{"compound": "BaRuF5", "space_group": "#14", "method": "PBEsol+DMFT at 600 K, paramagnetic", "largest instantaneous local moment along one axis by DMFT [μB]": 1.25, "paramagnet's largest lasting local moment along one axis by DMFT [μB]": 0.96, "gap of the paramagnet by DMFT [eV]": 1.4}